Computed values

Compound, Space group, Method, Remark, Result
rhombohedral K3Ag3As2, R-3m, r²SCAN + SOC, -, intrinsic conductivity normalised by the relaxation time τ at 600 K 2.3e-05 ×10¹⁸ per Ω m s; intrinsic conductivity normalised by the relaxation time τ at 900 K 0.0030 ×10¹⁸ per Ω m s
monoclinic palladium disulfide, C2/m, r²SCAN + SOC, "The undoped crystal's own electrons and holes change the coefficient by 10 μV/K or more up to 10¹⁹ per cm³ at 300 K, up to 10²⁰ at 600 K and up to 10²⁰ at 900 K, and the second set's often at heavier doping and lower temperature too. Those values, of which some even have their sign reversed, hang on the gap, and on giving electrons and holes the same relaxation time. r2SCAN usually makes a gap too narrow. HSE06 gives these bands a gap of 0.84 eV", intrinsic conductivity per unit relaxation time (σ/τ) along the best-conducting principal axis at T = 300 K 0.17 ×10¹⁸ per Ω m s; intrinsic conductivity per unit relaxation time (σ/τ) along the best-conducting principal axis at T = 600 K 2.6 ×10¹⁸ per Ω m s; intrinsic conductivity per unit relaxation time (σ/τ) along the best-conducting principal axis at T = 900 K 8.1 ×10¹⁸ per Ω m s; undoped electrical conductivity over relaxation time along the second principal axis at 300 K 0.14 ×10¹⁸ per Ω m s; undoped electrical conductivity over relaxation time along the second principal axis at 600 K 2.3 ×10¹⁸ per Ω m s; undoped electrical conductivity over relaxation time along the second principal axis at 900 K 7.3 ×10¹⁸ per Ω m s